Sc5AgSe8 (F-43m); HSE06; unit-cell volume: 1422 Å³; number of atoms in the cell: 56
CaPtNiGa₂ intermetallic (I4̄m2); PBEsol; unit-cell volume: 171.4 Å³; number of formula units Z: 2; volume per atom: 17.14 Å³
strontium calcium sulfide (SrCa₅S₆) (C2/m); r²SCAN; unit-cell volume (Z = 2): 572.6 Å³
Br3 Ca3 Sb1 (Pm3̄m); LDA; unit-cell volume: 208.2 Å³; number of atoms in the cell: 7
Ge1 S2 (I4̄2d); PBE; unit-cell volume (12 atoms): 304.5 Å³
rubidium silver fluoride (RbAgF₃) (I4/mcm); SevenNet-0 (machine-learned potential); unit-cell volume: 348.0 Å³; number of atoms in the cell: 20; volume per atom: 17.40 Å³
Ti₅Rh₄Pt intermetallic (P4/mmm); PBEsol; unit-cell volume (Z = 1): 145.7 Å³; volume per atom: 14.57 Å³
S1 Se4 Te1 W3 (Cm); GFN1-xTB (tight binding) (remark: doubtful: it relaxed to a cell whose proportions differ from the given one's by over 8%); unit-cell volume: 332.6 Å³; number of formula units Z: 2
C1 O7 Sc8 (Fm3̄m); r²SCAN; unit-cell volume (Z = 4): 719.4 Å³
LaCu₅ intermetallic (F4̄3m); SevenNet-0 (machine-learned potential); unit-cell volume: 373.7 Å³; number of formula units Z: 4; volume per atom: 15.57 Å³
double perovskite La₂MgHfO₆; r²SCAN; unit-cell volume: 263.0 Å³; number of formula units Z: 2; volume per atom: 13.15 Å³
Ni₂Pd₃Au intermetallic (P4/mmm); r²SCAN; unit-cell volume (Z = 1): 84.12 Å³
Y₄IrNi₃ intermetallic (I4/mmm); SevenNet-l3i5 (machine-learned potential); unit-cell volume (Z = 4): 634.0 Å³
Ni₂RuCuAl₂ intermetallic (P4̄m2); SevenNet-l3i5 (machine-learned potential); unit-cell volume: 92.52 Å³; number of formula units Z: 1
strontium scandium zirconium oxide (SrSc₂ZrO₆) (P4/mmm); SevenNet-0 (machine-learned potential); unit-cell volume: 129.4 Å³; number of formula units Z: 1
C1 Ge3 Si2 Sn2 (Pmm2); vdW-DF3-opt2; unit-cell volume: 173.1 Å³; number of atoms in the cell: 8
potassium mercury bismuth telluride (K₁₂Hg₂BiTe₅) (R3̄m); r2SCAN+rVV10; unit-cell volume (hexagonal axes): 5149 Å³; number of formula units Z: 6
thallium neodymium telluride (TlNdTe₂) (R3̄m); r2SCAN+rVV10; unit-cell volume (hexagonal axes, Z = 3): 432.7 Å³
hafnium zirconium titanium nitride (Hf₂ZrTi₂N₅) (I4/mmm); PET-OMat-S (machine-learned potential); unit-cell volume: 221.6 Å³; number of atoms in the cell: 20
MnPd₄Cu₂Ni₂ intermetallic (Imm2); r²SCAN; unit-cell volume (18 atoms): 237.8 Å³
Ba2CuTaO6 (Fm-3m); PBE; unit-cell volume: 541.6 Å³; number of atoms in the cell: 40
Be1 La2 P2 Te1 (P6̄m2); PET-OMat-S (machine-learned potential); unit-cell volume (Z = 1): 192.7 Å³; volume per atom: 32.12 Å³
lanthanum cobalt hydride (LaCoH₅) (Immm); r2SCAN+rVV10; unit-cell volume: 123.8 Å³; number of formula units Z: 2; volume per atom: 8.840 Å³
bismuth ruthenium oxide (Bi₄Ru₂O₁₁) (P1̄); r²SCAN; unit-cell volume (34 atoms): 471.2 Å³; volume per atom: 13.86 Å³